[vdW-DF2] CdTl4Sb4Te [R3m]: frequency of the lowest Γ-point optical mode (negative values denote imaginary frequencies) = 14.55 cm^-1
[LDA] zinc-blende AlAs [F-43m]: density = 3.80 g cm⁻³, energy above the lowest-energy combination of other phases = -472 meV/atom [measured: density = 3.76 g/cm³ (zincblende, calculated from lattice parameter)]
[r2SCAN+rVV10] a-La0.31Te0.69O1.845 (remark: a learned potential made the glass): density = 5.63 g cm⁻³
[r2SCAN] CuHfPdSc [F-43m, #216]: per-atom electron population of the occupied Sc(3d) states = 1.8, centre of gravity of the occupied Sc 3d states with respect to the Fermi energy = -2.36 eV, per-atom electron population of the occupied Hf(5d) states = 3.1, centre of gravity of the occupied Hf 5d states with respect to the Fermi energy = -2.45 eV, per-atom electron population of the occupied Pd(4d) states = 9.2, centre of gravity of the occupied Pd 4d states with respect to the Fermi energy = -4.05 eV
[r2SCAN] As3LiO12Ti2 [R-3c, #167]: mean atomic volume = 13.4 A^3/atom
[r2SCAN+rVV10] C4H7LiO6 [P21/c]: main component V_zz of the EFG tensor at Li = 0.127 ×10²¹ V/m², electric field gradient asymmetry η at the lithium nucleus = 0.67, Li NQCC (absolute value) = 0.123 MHz, highest NQR transition frequency for Li = 0.066 MHz
[r2SCAN+rVV10] CuF12V2 [P-1, #2]: hole mass 6° off the a-axis = 13 m0
[PBEsol] ordered Ge0.25Si0.75O2 [C2/m, #12]: frequency of the lowest Γ-point optical mode (negative values denote imaginary frequencies) = 199.3 cm^-1, average lattice thermal conductivity at 300 K = 41.30 W/(m·K), average lattice thermal conductivity of the isotopically pure crystal at 300 K = 42.94 W/(m·K)
[HSE06] BeHgTe2 [I-42d, #122], substitutional N on the Te site (NTe) (remark: further charges may be stable): (+1/−1) transition level above the valence band = 0.03 eV, (+1/−1) transition level below the conduction band = 1.88 eV
[r2SCAN] AsPRu [Pmn21, #31]: NLO coefficient d_powder = 78.4 pm/V, d_max for E(2ω) ∥ E(ω) = 154 pm/V, Miller's delta = 0.014 pm/V
[r2SCAN] ordered Ga0.25Al0.75N [Pm, #6], T = 600 K: force from third-order IFCs as % of that from second-order IFCs at classical thermal displacements = 18, four-phonon percentage of the total scattering rate of heat-carrying phonons = 5, off-diagonal contribution to lattice thermal conductivity in percent = 0.00
[r2SCAN+rVV10] SrNi4Bi12 [Im-3]: real relative permittivity (n² − k²) at 633 nm = -8.2, optical dielectric constant (imaginary part, 633 nm) = 24